First-principles data

Formula	Symmetry	Functional	Result
TmIn3	Pm-3m	r2SCAN	cell volume V (4 atoms) 95.76 Å³; volume per atom 23.94 Å³
Ba2ZrTiO6	P4/mmm, no. 123	LDA	unit-cell volume 133.1 Å³; number of formula units Z 1
MnAuIn4	I422, no. 97	PBE	cell volume 265.7 Å³; number of atoms in the cell 12
SnPb3S4	Pm-3m, no. 221	LDA	volume of the conventional unit cell 196.7 Å³; number of atoms in the cell 8
Rb3Au2I5	C2/m, no. 12	PBE	cell volume (20 atoms) 1420 Å³; volume per atom 70.98 Å³
CdZn2O3	I-4m2, no. 119	r2SCAN+D4	unit-cell volume (12 atoms) 156.2 Å³; volume per atom 13.02 Å³
PrPd2PtB	P4mm	r2SCAN	cell volume V 82.80 Å³; number of formula units Z 1; volume per atom 16.56 Å³
Ni2FePt	P4/mmm, no. 123	EAM (force field)	unit cell volume 46.36 Å³; number of formula units Z 1; volume per atom 11.59 Å³